- BaBi₂ in Fd-3m, no. 227: r²SCAN cell volume (Z = 8) 880.2 Å³, volume per atom 36.68 Å³
- C₅H₅ClIN in P2₁/m, no. 11: r2SCAN+D3(BJ)-ATM+SOC cell volume 366.3 Å³, number of atoms in the cell 26
- Pb₃ZrTiSnO₉ in Cm, no. 8: PBEsol cell volume (Z = 2) 406.9 Å³
- ZrTi₂N₄ in Cmcm, no. 63: r2SCAN+D3(BJ) cell volume (28 atoms) 287.4 Å³
- CdZn₂SSe₂ in C222, no. 21: HSE06 cell volume 256.4 Å³, number of atoms in the cell 12
- SnPbGe₄Si₁₀ in Amm2, no. 38: HSE06 cell volume (32 atoms) 718.5 Å³, volume per atom 22.45 Å³
- SrHoInCl₆ in P-31c, no. 163: r2SCAN+rVV10 cell volume (18 atoms) 574.7 Å³
- RbZn(HSeO₃)₂Br in P2/c, no. 13: r²SCAN cell volume (26 atoms) 424.3 Å³, volume per atom 16.32 Å³
- Ni₂Cu₃ in P-3m1, no. 164: PBEsol cell volume 61.27 Å³, number of atoms in the cell 5
- Sr2CoSi2O7 in P-421m: r²SCAN cell volume 332.4 Å³, number of atoms in the cell 24
- GaAl₂As₃ in Cm, no. 8: PBEsol cell volume 275.8 Å³, number of atoms in the cell 12
- TiVN₂ in P2/c, no. 13: r²SCAN cell volume (Z = 2) 74.32 Å³
- HfZrN2 in P-1: PET-MAD-S 1.6 (machine-learned potential) cell volume 94.25 Å³, number of atoms in the cell 8
- BaSrGa in C2/m, no. 12: r²SCAN cell volume (Z = 4) 485.3 Å³
- 1T-Sc₂CCl₂ in P-3m1, no. 164: LDA cell volume (Z = 1) 84.58 Å³
- DyPdSb in P6₃mc, no. 186: r²SCAN cell volume (Z = 2) 134.4 Å³
- Ca2CrO4 in I4/mmm: optPBE-vdW cell volume (14 atoms) 167.0 Å³, volume per atom 11.93 Å³
- NdPt₂Ge₂ in I4/mmm, no. 139: r²SCAN (remark: doubtful: the cell isn't fully relaxed) cell volume (Z = 2) 194.5 Å³
- HfV₂Si₆ in C222, no. 21: PBEsol cell volume (18 atoms) 244.5 Å³, volume per atom 13.58 Å³
- K3PbIn3Br8 in R-3m: r2SCAN+rVV10 cell volume (hexagonal axes) 1685 Å³, number of formula units Z 3, volume per atom 37.44 Å³
- L11 NiCu in R-3m, no. 166: PBEsol cell volume (hexagonal axes) 64.47 Å³, number of atoms in the cell 6
- Ba₃In₂As₄ in C2/c, no. 15: PBEsol cell volume 1131 Å³, number of atoms in the cell 36
- Y₂BiSe in P6₃/mmc, no. 194: r²SCAN cell volume (16 atoms) 443.5 Å³
- AgAlSi₂P₄ in I-42m, no. 121: r2SCAN+rVV10 cell volume (Z = 2) 310.6 Å³